First-principles data

formula & symmetry & case & method & result \\
\hline
NbW$_{2}$S$_{3}$Te$_{3}$ & Cm & +2.4% biaxial strain in the (100) plane & r²SCAN+D3(BJ) & maximum distance from S to its first-shell neighbors 2.466 angstrom; (100) out-of-plane strain -2.346 % \\
Bi2V3S6 & P63/mcm & - & DFT-r2SCAN & density of states at the Fermi level with spin-orbit coupling 0.09 per eV per atom \\